Calculated properties

formula  space group  method  result
rhombohedral boron monosulfide  -  r2SCAN+rVV10  net magnetic moment 0.00 μB/formula unit
InMn3O4  P-43m  r2SCAN meta-GGA  magnetic moment 0.00 μB/formula unit
Zn2Y5Te2  Cmce  r2SCAN+rVV10  total spin moment per formula unit 0.92 μB
Hg2Mg  I4/mmm  DFT (PBEsol)  total magnetic moment 0.00 μB per formula unit
SnCoFe  P63/mmc  EV93  magnetic moment 3.31 μB/formula unit
Tl3Au3P2  R-3m  r2SCAN+rVV10  net moment 0.00 μB/formula unit
SnNb  P63/mmc  r2SCAN meta-GGA  magnetic moment per formula unit 0.00 μB
AlIrReTa  F-43m  r2SCAN meta-GGA  magnetic moment per formula unit 0.00 μB